Calculated properties

We ran r²SCAN on IrF3 (R-3c) (at 600 K) and found that its frequency below which heat is carried (50%) is 71 cm-1 and its frequency below which heat is carried (90%) is 134 cm-1.

When Na<sub>3</sub>Ca<sub>3</sub>GaP<sub>4</sub> (P6<sub>3</sub>mc) (T = 300 K) is calculated with r²SCAN, the frequency below which heat is carried (50%) is 45 cm-1 and the frequency below which heat is carried (90%) is 156 cm-1.

We ran r2SCAN+rVV10 on MgPTe<sub>3</sub> (C2/m) (T = 300 K) and found that its frequency below which heat is carried (50%) is 32 cm-1 and its frequency below which heat is carried (90%) is 64 cm-1.

We ran r²SCAN on ZnGa4As4S (R3m) (at 600 K) and found that its frequency below which heat is carried (50%) is 49 cm-1 and its frequency below which heat is carried (90%) is 111 cm-1.

When Ca<sub>2</sub>BiCrO<sub>6</sub> (P2<sub>1</sub>/m) (T = 300 K) is calculated with r2SCAN+U, the frequency below which heat is carried (50%) is 61 cm-1 and the frequency below which heat is carried (90%) is 224 cm-1.

We ran r²SCAN on Cu<sub>3</sub>FeS<sub>4</sub> (P-43m) (T = 300 K) and found that its frequency below which heat is carried (50%) is 45 cm-1 and its frequency below which heat is carried (90%) is 70 cm-1.

When Ca<sub>6</sub>MnN<sub>5</sub> (P6<sub>3</sub>/mcm) (T = 300 K) is calculated with r²SCAN, the frequency below which heat is carried (50%) is 71 cm-1 and the frequency below which heat is carried (90%) is 199 cm-1.

We ran r²SCAN on InGaWO6 (P-31c) (at 300 K) and found that its frequency below which heat is carried (50%) is 55 cm-1 and its frequency below which heat is carried (90%) is 159 cm-1.

We ran r2SCAN+rVV10 on Sr2CaMgSe4 (P2/m) (at 600 K) and found that its frequency below which heat is carried (50%) is 50 cm-1 and its frequency below which heat is carried (90%) is 122 cm-1.

When EuIBr (Pnma) (at 300 K) is calculated with r2SCAN+rVV10, the frequency below which heat is carried (50%) is 37 cm-1 and the frequency below which heat is carried (90%) is 75 cm-1.

We ran r2SCAN+rVV10 on chalcopyrite CdSnSb<sub>2</sub> (T = 300 K) and found that its frequency below which heat is carried (50%) is 23 cm-1 and its frequency below which heat is carried (90%) is 64 cm-1.

We ran r²SCAN on Rb2YPuO6 (Fm-3m) (at 300 K) and found that its frequency below which heat is carried (50%) is 74 cm-1 and its frequency below which heat is carried (90%) is 203 cm-1.

We ran r²SCAN on BaInIO<sub>6</sub> (P312) (T = 600 K) and found that its frequency below which heat is carried (50%) is 54 cm-1 and its frequency below which heat is carried (90%) is 158 cm-1.

When BaGa2O4 (Cc) (at 600 K) is calculated with r²SCAN, the frequency below which heat is carried (50%) is 40 cm-1 and the frequency below which heat is carried (90%) is 189 cm-1.

When Cs<sub>3</sub>TaS<sub>4</sub> (Pnma) (T = 300 K) is calculated with r2SCAN+rVV10, the frequency below which heat is carried (50%) is 22 cm-1 and the frequency below which heat is carried (90%) is 71 cm-1.

When chalcopyrite NaPN<sub>2</sub> (I-42d) (T = 300 K) is calculated with r²SCAN, the frequency below which heat is carried (50%) is 99 cm-1 and the frequency below which heat is carried (90%) is 340 cm-1.

When CaZn(CO<sub>3</sub>)<sub>2</sub> (R-3) (T = 600 K) is calculated with r²SCAN, the frequency below which heat is carried (50%) is 78 cm-1 and the frequency below which heat is carried (90%) is 217 cm-1.

We ran r²SCAN on Ba2LaSbO6 (C2/m) (at 300 K) and found that its frequency below which heat is carried (50%) is 83 cm-1 and its frequency below which heat is carried (90%) is 342 cm-1.

When B-V<sub>2</sub>O<sub>5</sub> (C2/c) (T = 300 K) is calculated with r²SCAN, the frequency below which heat is carried (50%) is 101 cm-1 and the frequency below which heat is carried (90%) is 323 cm-1.

When RbHf2Br9 (P2/c) (at 300 K) is calculated with r2SCAN+rVV10, the frequency below which heat is carried (50%) is 18 cm-1 and the frequency below which heat is carried (90%) is 159 cm-1.

When BaPd2S4 (P21/m) (at 300 K) is calculated with r²SCAN, the frequency below which heat is carried (50%) is 41 cm-1 and the frequency below which heat is carried (90%) is 131 cm-1.

We ran r²SCAN on La<sub>3</sub>ONS<sub>2</sub> (C2/m) (T = 300 K) and found that its frequency below which heat is carried (50%) is 51 cm-1 and its frequency below which heat is carried (90%) is 113 cm-1.

When LaRhIrO<sub>6</sub> (P-31c) (T = 600 K) is calculated with r²SCAN, the frequency below which heat is carried (50%) is 64 cm-1 and the frequency below which heat is carried (90%) is 205 cm-1.

When YZnAsO (R-3m) (T = 300 K) is calculated with r²SCAN, the frequency below which heat is carried (50%) is 53 cm-1 and the frequency below which heat is carried (90%) is 123 cm-1.